First-principles data

- Pt₂W [P6₃/mmc, No. 194]: r2SCAN meta-GGA magnetic moment per formula unit 0.00 μB